Simulation summary

Task: estimate the PBEsol+DMFT result for AuPd₃ (No. 139).
Answer: largest lasting magnetic moment of any d shell in the paramagnetic regime 0.116 μB, max. instantaneous d moment 0.696 μB and quasiparticle mass renormalization 1.204

Task: estimate the PBEsol+DMFT result for MnGe₄ (No. 69).
Answer: largest lasting magnetic moment of any d shell in the paramagnetic regime 1.073 μB, max. instantaneous d moment 2.095 μB and quasiparticle mass renormalization 2.222

Q: What does PBEsol+DMFT give for Ti₃Pd₃Ge₂Si (No. 189)?
A: The largest lasting magnetic moment of any d shell in the paramagnetic regime is 0.137 μB, the max. instantaneous d moment is 1.643 μB and the quasiparticle mass renormalization is 1.178.

Task: estimate the PBEsol+DMFT result for Ti₂PSb (No. 194).
Answer: largest lasting magnetic moment of any d shell in the paramagnetic regime 0.096 μB, max. instantaneous d moment 1.629 μB and quasiparticle mass renormalization 1.168

Task: estimate the PBEsol+DMFT result for Zr₂TiVS₈ (No. 164) (at 1 GPa).
Answer: largest lasting magnetic moment of any d shell in the paramagnetic regime 0.938 μB, max. instantaneous d moment 1.910 μB and quasiparticle mass renormalization 1.834

Task: estimate the PBEsol+DMFT result for Ba₂Cu₂CoO₂Se₂ (No. 139).
Answer: largest lasting magnetic moment of any d shell in the paramagnetic regime 2.636 μB and max. instantaneous d moment 2.699 μB

Task: estimate the PBEsol+DMFT result for Ta₂Cr (No. 139) (-0.5% uniaxial strain along [110]).
Answer: largest lasting magnetic moment of any d shell in the paramagnetic regime 0.303 μB, max. instantaneous d moment 1.868 μB and quasiparticle mass renormalization 1.170

Task: estimate the PBEsol+DMFT result for monoclinic aluminum niobate.
Answer: largest lasting magnetic moment of any d shell in the paramagnetic regime 0.000 μB and max. instantaneous d moment 1.372 μB

Task: estimate the PBEsol+DMFT result for ilmenite-type lithium niobate.
Answer: largest lasting magnetic moment of any d shell in the paramagnetic regime 0.000 μB and max. instantaneous d moment 1.365 μB

Task: estimate the PBEsol+DMFT result for TiGeO₄ (No. 82) (on the lattice of SiGeO4).
Answer: largest lasting magnetic moment of any d shell in the paramagnetic regime 0.000 μB and max. instantaneous d moment 1.210 μB

Q: What does PBEsol+DMFT give for Ta₂CoIr₃ (No. 166)?
A: The largest lasting magnetic moment of any d shell in the paramagnetic regime is 0.424 μB, the max. instantaneous d moment is 1.518 μB and the quasiparticle mass renormalization is 1.201.

Task: estimate the PBEsol+DMFT result for TaVGe (No. 129).
Answer: largest lasting magnetic moment of any d shell in the paramagnetic regime 0.106 μB, max. instantaneous d moment 1.807 μB and quasiparticle mass renormalization 1.123

Task: estimate the PBEsol+DMFT result for MnNi6 (C2/m) (on the lattice of MnFe6).
Answer: largest lasting magnetic moment of any d shell in the paramagnetic regime 2.715 μB and max. instantaneous d moment 3.106 μB

Task: estimate the PBEsol+DMFT result for vanadium nitride (No. 109).
Answer: largest lasting magnetic moment of any d shell in the paramagnetic regime 0.000 μB and max. instantaneous d moment 1.669 μB

Task: estimate the PBEsol+DMFT result for Ni₆InSb (No. 187).
Answer: largest lasting magnetic moment of any d shell in the paramagnetic regime 0.106 μB, max. instantaneous d moment 0.987 μB and quasiparticle mass renormalization 1.571

Q: What does PBEsol+DMFT give for Co2RuSi2 (I4/mmm) (+1% biaxial strain in the (001) plane)?
A: The largest lasting magnetic moment of any d shell in the paramagnetic regime is 0.379 μB, the max. instantaneous d moment is 1.542 μB and the quasiparticle mass renormalization is 1.449.

Task: estimate the PBEsol+DMFT result for MnCoFe₂ (No. 123) (+1.5% uniaxial strain along [001]).
Answer: largest lasting magnetic moment of any d shell in the paramagnetic regime 1.758 μB and max. instantaneous d moment 2.527 μB

Q: What does PBEsol+DMFT give for NbZn₂ (No. 191)?
A: The largest lasting magnetic moment of any d shell in the paramagnetic regime is 0.120 μB, the max. instantaneous d moment is 1.810 μB and the quasiparticle mass renormalization is 1.149.

Q: What does PBEsol+DMFT give for Sc2Ru4BCSi2 (Amm2)?
A: The largest lasting magnetic moment of any d shell in the paramagnetic regime is 0.000 μB, the max. instantaneous d moment is 1.450 μB and the quasiparticle mass renormalization is 1.051.

Task: estimate the PBEsol+DMFT result for TiCl2 (R3m).
Answer: largest lasting magnetic moment of any d shell in the paramagnetic regime 0.021 μB and max. instantaneous d moment 1.554 μB

Q: What does PBEsol+DMFT give for PtPdSe₃S (No. 8)?
A: The largest lasting magnetic moment of any d shell in the paramagnetic regime is 0.022 μB and the max. instantaneous d moment is 0.982 μB.

Q: What does PBEsol+DMFT give for Ti₂S (No. 194)?
A: The largest lasting magnetic moment of any d shell in the paramagnetic regime is 0.127 μB, the max. instantaneous d moment is 1.616 μB and the quasiparticle mass renormalization is 1.196.

Q: What does PBEsol+DMFT give for MgMnSe₂ (No. 123) (at 10 GPa) (remark: not the ground state)?
A: The largest lasting magnetic moment of any d shell in the paramagnetic regime is 4.276 μB and the max. instantaneous d moment is 4.338 μB.

Task: estimate the PBEsol+DMFT result for the (100) face of LaFeSn₃ (No. 107) (9.3 Å film).
Answer: largest lasting magnetic moment of any d shell in the paramagnetic regime 1.945 μB, max. instantaneous d moment 2.337 μB and quasiparticle mass renormalization 3.114

Q: What does PBEsol+DMFT give for Ca₂Co₃O₈ (No. 12)?
A: The largest lasting magnetic moment of any d shell in the paramagnetic regime is 0.988 μB and the max. instantaneous d moment is 1.565 μB.

Q: What does PBEsol+DMFT give for Ti4PdCu (P4/mmm)?
A: The largest lasting magnetic moment of any d shell in the paramagnetic regime is 0.086 μB, the max. instantaneous d moment is 1.673 μB and the quasiparticle mass renormalization is 1.145.

Task: estimate the PBEsol+DMFT result for Mn₂Co₅Si (No. 55) (remark: doubtful: the cells may differ in a second way, such as a distortion that only some of them made, so their differences needn't come from the stated change).
Answer: largest lasting magnetic moment of any d shell in the paramagnetic regime 3.168 μB and max. instantaneous d moment 3.416 μB

Task: estimate the PBEsol+DMFT result for Ru₂IrCo₄ (No. 8).
Answer: largest lasting magnetic moment of any d shell in the paramagnetic regime 0.629 μB, max. instantaneous d moment 1.601 μB and quasiparticle mass renormalization 1.801

Task: estimate the PBEsol+DMFT result for Ta on the Ti site (Ta_Ti) in Heusler TiCo₂Al (No. 225) (1 in 8).
Answer: largest lasting magnetic moment of any d shell in the paramagnetic regime 0.386 μB and max. instantaneous d moment 1.582 μB

Task: estimate the PBEsol+DMFT result for Cl substituting for F (site 1 of 3) in NiBF5 (C2/c) (1 in 20) (remark: not the ground state).
Answer: largest lasting magnetic moment of any d shell in the paramagnetic regime 1.936 μB and max. instantaneous d moment 1.952 μB

Q: What does PBEsol+DMFT give for Ag₂Pd₂Ni (No. 10)?
A: The largest lasting magnetic moment of any d shell in the paramagnetic regime is 0.807 μB and the max. instantaneous d moment is 1.044 μB.

Task: estimate the PBEsol+DMFT result for hcp cobalt (No. 194) (+4.5% shear strain between [1-100] and [0001]).
Answer: largest lasting magnetic moment of any d shell in the paramagnetic regime 0.638 μB, max. instantaneous d moment 1.580 μB and quasiparticle mass renormalization 1.977